formula; space group; theory; resistivity times mean free path along worst axis [×10⁻¹⁶ Ω m²]; spin polarisation of current [%]
Fe2Pt; No. 62; DFT (r2SCAN); 14.7; 67
Ag2BiMnS4; No. 31; DFT (r2SCAN); 87.6; 100